Computed values

Formula & Space group & System & observed & Method & Result \\
\hline
KTaSb2O6 & Pa-3 & gap: own, wavelength: 193, period: 100, width: 30, height: 150 & - & Meep, on r2SCAN & wire-grid polarisation extinction ratio for 193 nm light 20.7 dB; WGP transmission T (λ = 193 nm) 29 % \\
FrMnCmSe3 & Cmcm & - & - & r2SCAN+rVV10 & ΔHf -1.6 eV/atom \\
SrCa2Pt2 & P4/mbm & - & - & DFT-r2SCAN & plasma frequency 2.12 eV; RMS Fermi velocity 4.96 ×10⁵ m/s; product of electrical resistivity ρ and carrier mean free path λ 54.9 ×10⁻¹⁶ Ω m²; plasma frequency along the direction where it is lowest 2.00 eV; maximum plasma frequency 2.35 eV; resistivity scaling figure of merit ρλ for the best axis 45.4 ×10⁻¹⁶ Ω m² \\
ordered Mg1.5Zn0.5Ga & Cmmm & - & - & DFT-r2SCAN & volume 18 Å³/atom \\
Hg2Cd2ZnTe5 & I-4m2 & conduction-band electrons & - & HSE06 + spin-orbit coupling & highest power factor normalised by the relaxation time at 300 K 0.91 ×10¹⁰ W/(m K² s); highest power factor normalised by the relaxation time at 600 K 2.5 ×10¹⁰ W/(m K² s); highest power factor normalised by the relaxation time at 900 K 4.5 ×10¹⁰ W/(m K² s) \\
HfSnO4 & C2/m & - & - & DFT-r2SCAN & lowest zone-centre optic mode frequency (negative when imaginary) 72.40 cm-1 \\
La8Mg2Al & C2/m & - & - & DFT-r2SCAN & lightness (L*) 86; a* -1; b* (CIELAB color) 2; colour coordinate C* (CIELAB) 2 \\
Ra2AcTaO6 & C2/m & - & - & DFT-r2SCAN & energy above the convex hull 0.0 meV atom⁻¹; cohesive energy 6.42 eV/atom; mass density 9.15 g/cm^3; formation energy with SOC -3.267 eV/atom \\
Nd2Te3 & Pnma & - & Nd2Te3 (phase not stated): formation enthalpy -190 kcal/mol (298 K) & PBE+D3 & ΔHf -1.5 eV/atom \\
NaScAs2O7 & C2 & - & - & DFT-r2SCAN & position of the strongest infrared absorption band 851 cm-1; band strength A of the most intense IR absorption 1517 km/mol; total intensity of the IR-active modes 8128 km/mol; ωLO,max 974 cm-1 \\
CaLuYO4 & Pnma & - & - & an estimate of Ce³⁺'s light (r2SCAN+U ΔSCF and a learned potential's force constants, scaled to measurement) & estimated Eem (Ce³⁺, 5d→4f) 2.03 eV \\
Sr2Au3Al4Si & P-4m2 & - & - & DFT-r2SCAN & lightness (L*) 79; a* 3; b* (CIELAB color) 2; colour coordinate C* (CIELAB) 4 \\
Cs2Mn3Cl8 & C2/m & - & - & r2SCAN+U+rVV10 & Cs 5p electron count per atom (filled states) 6.0; barycentre of the filled part of the Cs 5p band referenced to the valence band edge Ev -7.12 eV; Mn 3d electron count per atom (filled states) 5.2; barycentre of the filled part of the Mn 3d band referenced to the valence band edge Ev -2.83 eV; Cl 3p electron count per atom (filled states) 5.7; barycentre of the filled part of the Cl 3p band referenced to the valence band edge Ev -2.36 eV \\
Sr4MgSiTe2Se & P63/mmc & - & - & r2SCAN+rVV10 & signed distance to the hull of all other phases (positive above) 42 meV atom⁻¹ \\
SrAgAs & I4_1md & - & - & DFT-HSE06 & theoretical min. direct gap 0.61 eV; theoretical electronic band gap Eg with SOC included 0.33 eV; theoretical smallest direct gap including spin–orbit coupling (SOC) 0.60 eV \\
Ag5AuZn6 & Immm & - & - & DFT-r2SCAN & lightness (L*) 84; a* 7; b* (CIELAB color) 7; colour coordinate C* (CIELAB) 10 \\